Simulation summary

[PBEsol] V2Zn3O8 (R-3m, #166): cell volume (hexagonal axes, 39 atoms) = 428.2 Å³
[PET-OMat-S (machine-learned potential)] Sn2Pb4ZnMgSe4S4 (Pm, #6): cell volume = 432.2 Å³, number of formula units Z = 1, volume per atom = 27.01 Å³
[r2SCAN] WAu5Zn2 (Fmmm): cell volume = 526.5 Å³, number of atoms in the cell = 32
[PBEsol] CaHfN2 (R-3m): cell volume (hexagonal axes, 12 atoms) = 153.1 Å³